[HSE06+D3] GeF4 (C2/c): shortest bond length from F to its first coordination sphere = 1.690 Å, longest F–neighbour distance in the first coordination sphere = 1.690 Å